Simulation summary

- L12 Ni3Ge (Pm-3m, No. 221), (111) surface, slab: large: RPBE adsorption energy of S by RPBE -1.519 eV